Computed values

Calculations on LiZnGa in P63/mmc with r2SCAN, from the optical spectrum yield an intraband plasma energy ħω_p of 7.07 eV. Calculations on Li3Y13O10N6 in P4/mmm with r2SCAN, from the optical spectrum yield an intraband plasma energy ħω_p of 3.94 eV. Calculations on NaCu2 in Fd-3m with r2SCAN, from the optical spectrum yield an intraband plasma energy ħω_p of 5.87 eV. Calculations on Cu2TiAl in Fm-3m with r2SCAN, from the optical spectrum yield an intraband plasma energy ħω_p of 4.84 eV. With PBEsol, from the optical spectrum, we obtain for Cu5S2Cl3 in C2 (wavelength: 555, thickness: 200) an intraband plasma energy ħω_p of 2.27 eV. With r2SCAN, from the optical spectrum, we obtain for LaB2C2 in P4/mbm an intraband plasma energy ħω_p of 4.70 eV. With r2SCAN, from the optical spectrum, we obtain for Li4Pd3 in R-3m an intraband plasma energy ħω_p of 3.95 eV.